Calculated properties

- Cl2Cs2F2Mn (space group I4/mmm, no. 139): r2SCAN+U+rVV10 net moment per formula unit 0.00 μB
- Bi2Sn2Te5 (space group P-3m1, no. 164): r²SCAN net moment per formula unit 0.00 μB
- Mo3NZn2 (space group P4_132, no. 213): r2SCAN+rVV10 net moment per formula unit 0.00 μB
- Er4RuOs (space group C2/c): r²SCAN (remark: 4f moments left out) net moment per formula unit 0.00 μB
- Fe2Li2O9Ru2 (space group P-3c1, no. 165): r²SCAN net moment per formula unit 0.00 μB
- FePd3 (space group Pmmm, no. 47): r²SCAN (remark: another spin order may be lower) net moment per formula unit 4.20 μB
- Co3F10 (space group P1, no. 1): r2SCAN+U (remark: the magnetic order is undecided) net moment per formula unit 1.00 μB
- F4Li2Zn (space group C2/m, no. 12): rev-vdW-DF2 net moment per formula unit 0.00 μB
- BNi2Ta2W (space group Cmcm, no. 63): PBE net moment per formula unit 0.00 μB
- Cu2F9MgTl3 (space group Pmm2, no. 25): r2SCAN+U net moment per formula unit 0.00 μB
- PbPt2I6 (space group P-1): r2SCAN+rVV10 net moment per formula unit 0.00 μB
- CuFeNi2 (space group P4/mmm, no. 123): LDA net moment per formula unit 3.38 μB
- O8P2SrV (space group C2/m, no. 12): HSE12s (remark: other calculations of this phase find no net moment) net moment per formula unit 1.00 μB
- Au2In7NaRh2 (space group Cmm2, no. 35): r²SCAN net moment per formula unit 0.00 μB
- Co2MoPt (space group P4/mmm, no. 123): optB86b-vdW+SOC net moment per formula unit 0.39 μB
- Fe2In3Mn (space group Cmmm, no. 65): LDA net moment per formula unit 0.00 μB
- Ir2Nb (space group I4_1/amd, no. 141): r²SCAN net moment per formula unit 0.00 μB
- AgCoFeV (space group Pmmm, no. 47): MVS (remark: doubtful; another spin order may be lower) net moment per formula unit 1.02 μB
- Au3Pt7Se20 (space group C2/m, no. 12): r2SCAN+rVV10 net moment per formula unit 0.00 μB
- CsPbSn (space group P1): r²SCAN net moment per formula unit 0.00 μB
- NOPTh2 (space group P3m1, no. 156): r2SCAN+rVV10 net moment per formula unit 0.00 μB
- Fr2SrF4 (space group Pbam): r2SCAN+rVV10 net moment per formula unit 0.00 μB
- CrLa2O8Tc (space group P-1, no. 2): r²SCAN net moment per formula unit 0.00 μB
- RhVO4 (rhodium vanadate) (space group Cmcm, no. 63): r²SCAN net moment per formula unit 0.00 μB